formula & space group & functional & result \\
\hline
hexagonal titanium gallium silicide Ti$_{6}$GaSi & No. 187 & DFT-r2SCAN & cell volume V 126.4 Å³; number of formula units Z 1 \\
orthorhombic Al$_{2}$BP$_{3}$ & No. 44 & PBEsol+D3(BJ) & cell volume V 203.8 Å³; number of formula units Z 2; volume per atom 16.98 Å³ \\
cubic potassium sodium arsenide K$_{2}$NaAs & No. 216 & MACE-MPA-0 (machine-learned potential) & cell volume V (Z = 4) 458.1 Å³ \\
cubic intermetallic TiNi$_{2}$ & No. 227 & SCAN+rVV10 & cell volume V 288.5 Å³; number of atoms in the cell 24 \\
Rb2MnS2 & Ibam & DFT-PBE & cell volume V 610.2 Å³; number of atoms in the cell 20 \\
trigonal caesium hexafluorotitanate & No. 164 & DFT-PBEsol & cell volume V 163.0 Å³; number of atoms in the cell 9 \\
HgI & Pm-3m & DFT (LDA) & cell volume V 53.88 Å³; number of atoms in the cell 2; volume per atom 26.94 Å³ \\
RbNa2Sc3Te6 & Cm & DFT-HSE06 & cell volume V (24 atoms) 750.9 Å³ \\
trigonal Al$_{2}$NP & No. 156 & DFT (LDA) & cell volume V 58.58 Å³; number of atoms in the cell 4 \\
hexagonal lithium iron selenide LiFeSe$_{2}$ & No. 186 & SevenNet-0 (machine-learned potential) & cell volume V 138.6 Å³; number of atoms in the cell 8 \\
Cr4Al2SiC & P-6m2 & MACE-MPA-0 (machine-learned potential) & cell volume V (16 atoms) 192.6 Å³ \\
rhombohedral Bi$_{2}$SbSe & No. 166 & r²SCAN+rVV10 & cell volume V (hexagonal axes) 355.6 Å³; number of formula units Z 3; volume per atom 29.63 Å³ \\
CaMg3O4 & Cmmm & r²SCAN0 & cell volume V 164.5 Å³; number of atoms in the cell 16; volume per atom 10.28 Å³ \\
rhombohedral BeMg$_{3}$S$_{2}$Se$_{2}$ & No. 160 & PET-MAD-S 1.6 (machine-learned potential) & cell volume V (hexagonal axes) 535.6 Å³; number of atoms in the cell 24; volume per atom 22.32 Å³ \\
tetragonal rubidium cobalt phosphide RbCo$_{2}$P$_{2}$ & No. 139 & DFT-r2SCAN & cell volume V (Z = 2) 184.9 Å³ \\
trigonal CGe$_{3}$Si$_{2}$ & No. 156 & GFN1-xTB (tight binding) & cell volume V (Z = 1) 119.5 Å³ \\